Simulation summary

When post-perovskite calcium ruthenium trioxide (CaRuO3) is calculated with PET-OMAD-S (machine-learned potential), the lowest optical phonon at the zone centre (negative if imaginary) is 105.7 cm⁻¹, the mean linear thermal expansion coefficient at 300 K is 9.232 10⁻⁶/K, the mean Grüneisen parameter at 300 K is 1.520, the heat capacity at constant pressure at 300 K is 100.40 J/(mol K) and the entropy at 298.15 K is 94.80 J/(mol K).
When NbPd2 [Immm] is calculated with PET-OMAD-S (machine-learned potential), the lowest optical phonon at the zone centre (negative if imaginary) is 129.5 cm⁻¹, the mean linear thermal expansion coefficient at 300 K is 10.63 10⁻⁶/K, the mean Grüneisen parameter at 300 K is 2.490, the heat capacity at constant pressure at 300 K is 72.96 J/(mol K) and the entropy at 298.15 K is 101.58 J/(mol K).
When indium orthoniobate (InNbO4) [P2/c] is calculated with r²SCAN, the lowest optical phonon at the zone centre (negative if imaginary) is 119.0 cm⁻¹, the mean linear thermal expansion coefficient at 300 K is 4.167 10⁻⁶/K, the mean Grüneisen parameter at 300 K is 0.874, the heat capacity at constant pressure at 300 K is 113.94 J/(mol K) and the entropy at 298.15 K is 111.30 J/(mol K).
When VPd2Ag [P4/mmm] is calculated with GGA-PBEsol, the lowest optical phonon at the zone centre (negative if imaginary) is 100.3 cm⁻¹, the mean linear thermal expansion coefficient at 300 K is 11.64 10⁻⁶/K, the mean Grüneisen parameter at 300 K is 2.249, the heat capacity at constant pressure at 300 K is 99.52 J/(mol K) and the entropy at 298.15 K is 139.76 J/(mol K).
We ran PET-OMAD-S (machine-learned potential) on AsBa [C2/m] and found that its lowest optical phonon at the zone centre (negative if imaginary) is 65.25 cm⁻¹, its mean linear thermal expansion coefficient at 300 K is 18.16 10⁻⁶/K, its mean Grüneisen parameter at 300 K is 1.411, its heat capacity at constant pressure at 300 K is 49.86 J/(mol K) and its entropy at 298.15 K is 90.98 J/(mol K).
We ran r²SCAN on NbW [Cmme] and found that its lowest optical phonon at the zone centre (negative if imaginary) is 98.88 cm⁻¹, its mean linear thermal expansion coefficient at 300 K is 5.471 10⁻⁶/K, its mean Grüneisen parameter at 300 K is 1.656, its heat capacity at constant pressure at 300 K is 48.32 J/(mol K) and its entropy at 298.15 K is 64.16 J/(mol K).
We ran LDA on silicon ditelluride (SiTe2) [I-42d] (remark: doubtful: it relaxed to a cell whose proportions differ from the given one's by over 8%) and found that its lowest optical phonon at the zone centre (negative if imaginary) is 41.24 cm⁻¹, its mean linear thermal expansion coefficient at 300 K is 22.31 10⁻⁶/K, its mean Grüneisen parameter at 300 K is 0.580, its heat capacity at constant pressure at 300 K is 69.96 J/(mol K) and its entropy at 298.15 K is 122.49 J/(mol K).
We ran GGA-PBEsol on Cu2Si [Immm] and found that its lowest optical phonon at the zone centre (negative if imaginary) is 145.2 cm⁻¹, its mean linear thermal expansion coefficient at 300 K is 18.01 10⁻⁶/K, its mean Grüneisen parameter at 300 K is 2.483, its heat capacity at constant pressure at 300 K is 73.05 J/(mol K) and its entropy at 298.15 K is 94.02 J/(mol K).
We ran r²SCAN on AsGa3Sb2 [P3m1] and found that its lowest optical phonon at the zone centre (negative if imaginary) is 47.56 cm⁻¹, its mean linear thermal expansion coefficient at 300 K is 7.136 10⁻⁶/K, its thermal expansion coefficient across the c axis at 300 K is 7.484 10⁻⁶/K, its thermal expansion coefficient along the c axis at 300 K is 6.441 10⁻⁶/K, its mean Grüneisen parameter at 300 K is 0.847 and its heat capacity at constant pressure at 300 K is 142.62 J/(mol K).
We ran GGA-PBEsol on AgCu2Ga [P-6m2] and found that its lowest optical phonon at the zone centre (negative if imaginary) is 67.11 cm⁻¹, its mean linear thermal expansion coefficient at 300 K is 18.23 10⁻⁶/K, its thermal expansion coefficient across the c axis at 300 K is 17.57 10⁻⁶/K, its thermal expansion coefficient along the c axis at 300 K is 19.54 10⁻⁶/K, its mean Grüneisen parameter at 300 K is 2.414 and its heat capacity at constant pressure at 300 K is 100.48 J/(mol K).
When Be5Ti [P6/mmm] is calculated with GGA-PBEsol, the lowest optical phonon at the zone centre (negative if imaginary) is 286.1 cm⁻¹, the mean linear thermal expansion coefficient at 300 K is 9.219 10⁻⁶/K, the thermal expansion coefficient across the c axis at 300 K is 8.888 10⁻⁶/K, the thermal expansion coefficient along the c axis at 300 K is 9.881 10⁻⁶/K, the mean Grüneisen parameter at 300 K is 1.215 and the heat capacity at constant pressure at 300 K is 100.02 J/(mol K).
When AlCu3 [Pmmm] is calculated with GGA-PBEsol, the lowest optical phonon at the zone centre (negative if imaginary) is 140.2 cm⁻¹, the mean linear thermal expansion coefficient at 300 K is 14.73 10⁻⁶/K, the mean Grüneisen parameter at 300 K is 2.033, the heat capacity at constant pressure at 300 K is 95.84 J/(mol K) and the entropy at 298.15 K is 123.68 J/(mol K). Experimentally, AlCu3 (phase not stated) has a heat capacity of 97.24 J/(mol K) (290 to 373 K, mean over 17-100 C).
When Mg3Zr [P4/mmm] is calculated with r²SCAN, the lowest optical phonon at the zone centre (negative if imaginary) is 140.2 cm⁻¹, the mean linear thermal expansion coefficient at 300 K is 13.75 10⁻⁶/K, the mean Grüneisen parameter at 300 K is 1.240, the heat capacity at constant pressure at 300 K is 95.92 J/(mol K) and the entropy at 298.15 K is 120.88 J/(mol K).
We ran GGA-PBEsol on GeO4Si [Cmmm] and found that its lowest optical phonon at the zone centre (negative if imaginary) is 181.5 cm⁻¹, its mean linear thermal expansion coefficient at 300 K is 4.715 10⁻⁶/K, its mean Grüneisen parameter at 300 K is 1.194, its heat capacity at constant pressure at 300 K is 95.22 J/(mol K) and its entropy at 298.15 K is 67.92 J/(mol K).
When gamma titanium monoaluminide (TiAl) is calculated with GGA-PBEsol, the lowest optical phonon at the zone centre (negative if imaginary) is 270.8 cm⁻¹, the mean linear thermal expansion coefficient at 300 K is 9.205 10⁻⁶/K, the mean Grüneisen parameter at 300 K is 1.386, the heat capacity at constant pressure at 300 K is 46.12 J/(mol K) and the entropy at 298.15 K is 48.26 J/(mol K). Experiment gives TiAl (δ) a standard entropy of 52.3 J/(mol K) (298 K). Experiment gives TiAl (L1_0, P4/mmm) a linear thermal expansion coefficient of 11 10⁻⁶/K.
When Sc3Al2N5 [I4/mmm] is calculated with GGA-PBEsol, the lowest optical phonon at the zone centre (negative if imaginary) is 143.9 cm⁻¹, the mean linear thermal expansion coefficient at 300 K is 10.94 10⁻⁶/K, the mean Grüneisen parameter at 300 K is 2.386, the heat capacity at constant pressure at 300 K is 190.9 J/(mol K) and the entropy at 298.15 K is 161.8 J/(mol K).
When CaHgO2 [R-3m] is calculated with r²SCAN, the lowest optical phonon at the zone centre (negative if imaginary) is 115.5 cm⁻¹, the mean linear thermal expansion coefficient at 300 K is 8.315 10⁻⁶/K, the thermal expansion coefficient across the c axis at 300 K is 11.34 10⁻⁶/K, the thermal expansion coefficient along the c axis at 300 K is 2.261 10⁻⁶/K, the mean Grüneisen parameter at 300 K is 0.862 and the heat capacity at constant pressure at 300 K is 83.64 J/(mol K).
We ran PET-OMAD-S (machine-learned potential) on TaW2Nb [F-43m] and found that its lowest optical phonon at the zone centre (negative if imaginary) is 145.5 cm⁻¹, its mean linear thermal expansion coefficient at 300 K is 5.859 10⁻⁶/K, its mean Grüneisen parameter at 300 K is 1.659, its heat capacity at constant pressure at 300 K is 95.96 J/(mol K) and its entropy at 298.15 K is 138.60 J/(mol K).
We ran GGA-PBEsol on WAlO4 [P21/c] and found that its lowest optical phonon at the zone centre (negative if imaginary) is 98.46 cm⁻¹, its mean linear thermal expansion coefficient at 300 K is 3.789 10⁻⁶/K, its mean Grüneisen parameter at 300 K is 0.875, its heat capacity at constant pressure at 300 K is 111.24 J/(mol K) and its entropy at 298.15 K is 97.44 J/(mol K).
We ran GGA-PBEsol on Ge2O6Zr [P-31m] and found that its lowest optical phonon at the zone centre (negative if imaginary) is 173.3 cm⁻¹, its mean electronic relative permittivity is 4.675, its mean linear thermal expansion coefficient at 300 K is 4.762 10⁻⁶/K, its mean Grüneisen parameter at 300 K is 1.103, its heat capacity at constant pressure at 300 K is 164.43 J/(mol K) and its entropy at 298.15 K is 140.58 J/(mol K).
We ran GGA-PBEsol on W2Co [Fmmm] and found that its lowest optical phonon at the zone centre (negative if imaginary) is 97.48 cm⁻¹, its mean linear thermal expansion coefficient at 300 K is 6.115 10⁻⁶/K, its mean Grüneisen parameter at 300 K is 1.972, its heat capacity at constant pressure at 300 K is 72.45 J/(mol K) and its entropy at 298.15 K is 98.22 J/(mol K).
When AlNb [P2_1/m] is calculated with GGA-PBEsol, the lowest optical phonon at the zone centre (negative if imaginary) is 157.9 cm⁻¹, the mean linear thermal expansion coefficient at 300 K is 7.393 10⁻⁶/K, the mean Grüneisen parameter at 300 K is 1.455, the heat capacity at constant pressure at 300 K is 46.14 J/(mol K) and the entropy at 298.15 K is 52.58 J/(mol K).
We ran r²SCAN on Al4As5Ga [I-4m2] and found that its lowest optical phonon at the zone centre (negative if imaginary) is 67.11 cm⁻¹, its mean linear thermal expansion coefficient at 300 K is 4.219 10⁻⁶/K, its mean Grüneisen parameter at 300 K is 0.594, its heat capacity at constant pressure at 300 K is 222.2 J/(mol K) and its entropy at 298.15 K is 283.0 J/(mol K).
We ran r²SCAN on As2In5P3 [I-4m2] and found that its lowest optical phonon at the zone centre (negative if imaginary) is 46.56 cm⁻¹, its mean linear thermal expansion coefficient at 300 K is 4.463 10⁻⁶/K, its mean Grüneisen parameter at 300 K is 0.597, its heat capacity at constant pressure at 300 K is 231.2 J/(mol K) and its entropy at 298.15 K is 350.3 J/(mol K).